Simulation summary

## cubic yttrium(III) oxide, pair made of a substitutional germanium impurity at the yttrium site and an oxygen monovacancy
PBE0 results
transition level above valence band (+3/+1): 3.10 eV
transition level above valence band (+1/-1): 4.70 eV
transition level above valence band (-1/-2): 4.99 eV
transition level above valence band (-2/-3): 5.44 eV

## GaMnPdRh (F-43m, #216)
PBEsol results
remark: doubtful: the cell is unstable against strain in DFT
elastic constant C11: 154.3 GPa
elastic constant C12: 207.4 GPa
elastic constant C44: 104.0 GPa

## Ag2CdGeSe3Te (Cm, #8)
GW (G₀W₀@r2SCAN) results
calculated band gap: 0.58 eV

## Co8GaNiW2 (P3m1, #156)
TM results
density of states within about 0.4 eV of the Fermi level: 1.219 states/eV per atom
spin polarisation near the Fermi level: -25.93 %
largest spin moment on one atom: 1.670 μB